Calculated properties

## Al4 Au1 Ca2 Cu3 in P-4m2
r²SCAN results
N(E<sub>F</sub>) including spin-orbit coupling: 0.44 per eV per atom